cubic Ge₃P₄ (space group P-43m, no. 215) by PBEsol → unit cell volume (7 atoms) 137.9 Å³, volume per atom 19.71 Å³
grossite (CaAl₄O₇) by r2SCAN → volume of the unit cell (48 atoms) 595.2 Å³
orthorhombic ScSi (space group Pnma, no. 62) by r²SCAN+SOC → unit cell volume 144.4 Å³, number of atoms in the cell 8
orthorhombic Sb₂GeO₅ (space group Cmc2₁, no. 36) by PBEsol → unit cell volume 450.3 Å³, number of formula units Z 4
tetragonal TiNb₂Mn₃ (space group P4/mmm, no. 123) by PBEsol → cell volume V 80.97 Å³, number of formula units Z 1
monoclinic Ba₄AsSe₂Cl (space group P2/m, no. 10) by r2SCAN → volume of the unit cell 292.9 Å³, number of formula units Z 1, volume per atom 36.61 Å³
tetragonal La₂ScAlO₆ (space group P4/mmm, no. 123) by CHGNet 0.3.0 (machine-learned potential) → cell volume (Z = 1) 123.6 Å³
monoclinic RbAuBr₄ (space group C2/c, no. 15) by r²SCAN+rVV10 → volume of the unit cell 782.2 Å³, number of atoms in the cell 24, volume per atom 32.59 Å³